Calculated properties

| Crystal | Space group | Case | Theory | Coefficient of the T-linear term in the electronic heat capacity [mJ/(mol K²)] | experimental value |
|---|---|---|---|---|---|
| TaNbSi2C4 | P3m1, No. 156 | -2.4% [11-20] uniaxial strain | PBEsol+DMFT | 7.264 | - |
| Mo5Ta3 | R32, No. 155 | - | PBEsol+DMFT | 18.520 | - |
| CuIn4O7 | C2/m, No. 12 | under an applied pressure of 4 GPa | PBEsol+DMFT | 4.20 | - |
| YMn2B2 | I4/mmm | - | PBEsol+DMFT | 31.325 | - |
| Ni2Co2Ru3 | R-3m, No. 166 | (0001) facet, slab thickness = 14.3 Å | PBEsol+DMFT | 44.898 | - |
| MoP2 | Cmc2_1, No. 36 | - | PBEsol+DMFT | 1.425 | - |
| NiCo5ZrGe6 | Cmm2, No. 35 | -2% (010) biaxial strain | PBEsol+DMFT | 41.34 | - |
| PdRh | I4_1/amd, No. 141 | +3% [001] uniaxial strain | PBEsol+DMFT | 11.384 | - |
| Cu4Ni3Co | Fmm2, No. 42 | - | PBEsol+DMFT | 113.20 | - |
| RhKCl6 | R-3, No. 148 | - | PBEsol+DMFT | 19.688 | - |
| NbGa4Se8 | C2/m, No. 12 | - | PBEsol+DMFT | 15.02 | - |
| NbZr3N2 | Amm2, No. 38 | - | PBEsol+DMFT | 5.796 | - |
| NbHf3S8 | R-3m, No. 166 | - | PBEsol+DMFT | 13.56 | - |
| Au3RhNi2Ag6 | Cmmm, No. 65 | - | PBEsol+DMFT | 36.31 | - |
| Ir7Ti5 | P-3m1, No. 164 | - | PBEsol+DMFT | 39.12 | - |
| Cu6MoTi | P4/mmm, No. 123 | - | PBEsol+DMFT | 12.568 | - |
| FeMn3Hf2 | R-3m, No. 166 | - | PBEsol+DMFT | 63.84 | - |
| Ti | Pm-3n, No. 223 | - | PBEsol+DMFT | 11.90 | Ti (phase not stated): Sommerfeld coefficient = 3.35 mJ/(mol K²) (1.8 to 4.2 K, low-temperature calorimetry) |
| MoCrC | Ima2, No. 46 | - | PBEsol+DMFT | 7.731 | - |
| Hf3Ru4Sb | R-3m | - | PBEsol+DMFT | 19.136 | - |
| Ti4CO5 | C2/m | (100) surface, 6.1 Å film | PBEsol+DMFT | 5.55 | - |
| NiW3TaSi7 | Pmm2, No. 25 | - | PBEsol+DMFT | 19.22 | - |
| Co2FeHf3 | P4/mmm, No. 123 | - | PBEsol+DMFT | 20.082 | - |
| TiTa3Si2 | Fmm2 | +0.5% biaxial strain in the (001) plane | PBEsol+DMFT | 9.504 | - |